DFT results

Zr₆C₃N (C2, No. 5); HSE06; volume of the conventional unit cell (20 atoms): 305.8 Å³
Ag₄AuSn (C2, No. 5); r²SCAN+SOC; volume of the conventional unit cell (Z = 2): 218.2 Å³